Calculated properties

Ca₂LaGe₄ (No. 71) was studied in DFT-r2SCAN, where its unit-cell volume equals 338.4 Å³ and its number of atoms in the cell equals 14.
LiBa₂CuO₄ (No. 123) was studied in MACE-MPA-0 (machine-learned potential), where its unit cell volume equals 127.3 Å³ and its number of atoms in the cell equals 8.
tetragonal titanium dihydride was studied in DFT-r2SCAN, where its unit cell volume (Z = 2) equals 42.96 Å³.
Na₆MgSeS₃ (No. 186) was studied in DFT-r2SCAN, where its conventional cell volume equals 500.3 Å³ and its number of formula units Z equals 2.
Cs₅Pb₃F₁₅ (No. 160) was studied in r²SCAN+rVV10, where its unit cell volume (hexagonal axes, 69 atoms) equals 1372 Å³ and its volume per atom equals 19.89 Å³.
NaSr₂Si₂PN₆ (No. 14) was studied in DFT-r2SCAN, where its conventional cell volume (48 atoms) equals 636.5 Å³.
Within r²SCAN+rVV10, MoZrSe₃Te (No. 6) is found to have a unit cell volume (Z = 1) of 143.5 Å³.
Within DFT-r2SCAN, ordered NbAs₀.₅P₀.₅ (No. 26) is found to have a unit cell volume (8 atoms) of 138.8 Å³ and a volume per atom of 17.35 Å³.
Al₂AsSb (No. 156) was studied in MACE-MPA-0 (machine-learned potential), where its unit cell volume equals 105.5 Å³ and its number of formula units Z equals 1.
ScNbRh6 (P-6m2) was studied in DFT-r2SCAN, where its unit cell volume (8 atoms) equals 117.2 Å³ and its volume per atom equals 14.65 Å³.
Within r²SCAN+rVV10, InSb(P₂O₇)₂ (No. 33) is found to have a unit-cell volume (Z = 4) of 1008 Å³.
PdAgSn₄ (No. 123) was studied in DFT (LDA), where its unit cell volume (Z = 1) equals 139.3 Å³ and its volume per atom equals 23.21 Å³.